{"formula": "TaRuBe", "sg": "P-62m", "xc": "r2SCAN", "g(E_F) [per eV per atom]": 0.19}
{"formula": "Sc6InSi2", "sg": "Immm", "xc": "r2SCAN", "g(E_F) [per eV per atom]": 0.68}
{"formula": "Cd3Nb", "sg": "#221", "xc": "r2SCAN", "g(E_F) [per eV per atom]": 0.40}
{"formula": "Ga3La2Pt4Rh", "sg": "#115", "xc": "r2SCAN", "g(E_F) [per eV per atom]": 0.68}
{"formula": "Au4SiSb", "sg": "P-1", "xc": "r2SCAN", "g(E_F) [per eV per atom]": 0.27}
{"formula": "Ca2Au3Zn", "sg": "Pmm2", "xc": "r2SCAN", "g(E_F) [per eV per atom]": 0.46}
{"formula": "Ag8Au4Bi", "sg": "#25", "xc": "r2SCAN", "g(E_F) [per eV per atom]": 0.27}
{"formula": "NiSe2Ta", "sg": "#14", "xc": "r2SCAN+rVV10", "g(E_F) [per eV per atom]": 0.26}
{"formula": "Sr2Rh2Sn3", "sg": "C2/m", "xc": "r2SCAN", "g(E_F) [per eV per atom]": 0.47}
{"formula": "AlBe4Np2Si3", "sg": "#115", "xc": "r2SCAN", "g(E_F) [per eV per atom]": 0.29}
{"formula": "C2NbP2Ti3", "sg": "#156", "xc": "r2SCAN", "g(E_F) [per eV per atom]": 0.40}
{"formula": "Co2Nb4PtSe12", "sg": "#12", "xc": "r2SCAN+rVV10", "g(E_F) [per eV per atom]": 0.15}
{"formula": "Co2GaLaN", "sg": "#63", "xc": "r2SCAN", "g(E_F) [per eV per atom]": 0.42}
{"formula": "Ba2GaIr", "sg": "#160", "xc": "r2SCAN+rVV10", "g(E_F) [per eV per atom]": 0.92}
{"formula": "Cr3Cu2S8Ta", "sg": "#6", "xc": "r2SCAN", "g(E_F) [per eV per atom]": 0.17}
{"formula": "Ca3La2Ru2", "sg": "#12", "xc": "r2SCAN", "g(E_F) [per eV per atom]": 0.65}